First-principles data

With LDA, we obtain for Mn6IrNiN2 (manganese iridium nickel nitride) (space group No. 123) a conventional cell volume of 97.66 Å³ and a number of atoms in the cell of 10.
Calculations on ordered Ga0.875Al0.125P0.5Sb0.5 (space group No. 160) with SevenNet-l3i5 (machine-learned potential) yield a conventional cell volume (hexagonal axes, 48 atoms) of 1197 Å³.
With vdW-DF3-opt1, we obtain for Hf2Zr6ON (space group Fm-3m) a conventional cell volume (Z = 4) of 731.9 Å³.
With PBE+D3(BJ), we obtain for HfTe5 (space group Cmcm) a conventional cell volume of 761.3 Å³ and a number of atoms in the cell of 24.
Calculations on ordered Ge0.5Sn0.5Si2N4 (space group No. 6) with PET-OMat-S (machine-learned potential) yield a conventional cell volume (14 atoms) of 166.1 Å³.
With SCAN, we obtain for Nb2GaC (niobium gallium carbide) (space group No. 166) a conventional cell volume (hexagonal axes, Z = 3) of 175.5 Å³.
Calculations on Ge2Si5C5 (space group No. 8) with PBEsol yield a conventional cell volume (24 atoms) of 373.9 Å³.
Calculations on ordered W0.5Mo0.5C (space group No. 187) with PET-MAD-S 1.6 (machine-learned potential) yield a conventional cell volume (4 atoms) of 41.96 Å³.
With MACE-MPA-0 (machine-learned potential), we obtain for MgSnPbAs2 (magnesium tin lead arsenide) (space group No. 8) a conventional cell volume of 258.9 Å³, a number of atoms in the cell of 10 and a volume per atom of 25.89 Å³.
With PET-OMAD-S (machine-learned potential), we obtain for In2AsSb (space group No. 156) a conventional cell volume of 376.6 Å³ and a number of formula units Z of 3.
With r²SCAN, we obtain for Fe2Ge (iron germanide) (space group No. 189) a conventional cell volume of 112.5 Å³, a number of atoms in the cell of 9 and a volume per atom of 12.50 Å³.
With GFN1-xTB (tight binding), we obtain for GeSi2C3 (space group P63mc) a conventional cell volume of 139.3 Å³ and a number of atoms in the cell of 12.
With rVV10, we obtain for NiS2 (nickel sulfide) (space group No. 186) a conventional cell volume of 100.8 Å³ and a number of atoms in the cell of 6.
With PET-MAD-S 1.6 (machine-learned potential), we obtain for Ba4PbAt4 (space group C2/m) a conventional cell volume (18 atoms) of 948.2 Å³ and a volume per atom of 52.68 Å³.
Calculations on RbHgF3 (rubidium mercury fluoride) (space group No. 140) with r²SCAN yield a conventional cell volume of 364.8 Å³ and a number of formula units Z of 4.
Calculations on Ge2Bi2Se5 (space group P-3m1) with r²SCAN+rVV10 yield a conventional cell volume of 233.3 Å³ and a number of formula units Z of 1.
With MACE-MPA-0 (machine-learned potential), we obtain for LaScO3 (lanthanum scandium oxide) (space group No. 11) a conventional cell volume of 162.7 Å³ and a number of formula units Z of 2.
With r²SCAN+rVV10, we obtain for Cs2CuTaSe4 (space group Pmmn) a conventional cell volume (16 atoms) of 522.7 Å³ and a volume per atom of 32.67 Å³.
With r²SCAN+rVV10, we obtain for CoCl2 (cobalt chloride) (space group No. 141) a conventional cell volume of 489.6 Å³ and a number of atoms in the cell of 24.
With r²SCAN, we obtain for CaHo6FeNi8Sb8 (space group No. 216) a conventional cell volume of 1964 Å³ and a number of atoms in the cell of 96.
Calculations on Pb2CdS2Se (space group I4/mmm) with r²SCAN yield a conventional cell volume of 306.9 Å³ and a number of formula units Z of 2.
With r²SCAN+rVV10, we obtain for BiHgN (space group C2/m) a conventional cell volume of 372.0 Å³ and a number of atoms in the cell of 12.
Calculations on A15 Ta3Sn with r²SCAN yield a conventional cell volume of 148.2 Å³, a number of formula units Z of 2 and a volume per atom of 18.53 Å³.
Calculations on Ir2TaAl (space group I4/mmm) with LDA yield a conventional cell volume of 116.3 Å³ and a number of formula units Z of 2.